DFT results

SnSi5N8 (F-43m) by PET-OMAD-S (machine-learned potential) → unit cell volume 508.9 Å³, number of formula units Z 4, volume per atom 9.088 Å³
L12 Fe3Pt by DFT-PBE → volume of the conventional unit cell (4 atoms) 52.20 Å³, volume per atom 13.05 Å³
cadmium metagermanate ilmenite by DFT-r2SCAN → volume of the conventional unit cell (hexagonal axes) 340.5 Å³, number of formula units Z 6
Ho4OsZn3 (P4/mmm) by DFT-r2SCAN → unit-cell volume 170.2 Å³, number of formula units Z 1
Ni6Ge2Si (P-6) by DFT-r2SCAN → volume of the conventional unit cell (9 atoms) 102.2 Å³
copper cobalt tin selenide (Fmm2) by DFT-PBEsol → conventional cell volume 697.8 Å³, number of atoms in the cell 32
GaNbS4 (R-3m) by optB88-vdW → unit cell volume (hexagonal axes) 353.9 Å³, number of formula units Z 3, volume per atom 19.66 Å³
MoO2 (C2/m) by r2SCAN+U → cell volume (18 atoms) 222.7 Å³
RbOs2O8Br (P63/mmc) by r2SCAN+rVV10 → volume of the conventional unit cell 530.9 Å³, number of atoms in the cell 24
technetium(III) chloride (R-3m) by r2SCAN+rVV10 → unit-cell volume (hexagonal axes) 1799 Å³, number of formula units Z 18, volume per atom 24.98 Å³
Ir2Ta (Cmcm) by DFT-PBEsol → unit-cell volume 181.4 Å³, number of formula units Z 4
2H-CuGaO2 (P63/mmc) by rev-vdW-DF2 → unit cell volume (8 atoms) 91.07 Å³